Calculated properties

trigonal Sc10C5Sb4HF (P3m1, trigonal) by r²SCAN => unit cell volume 352.0 Å³, number of formula units Z 1
triclinic CdBiO2F (P-1, triclinic) by r²SCAN => unit cell volume (Z = 2) 168.5 Å³, volume per atom 16.85 Å³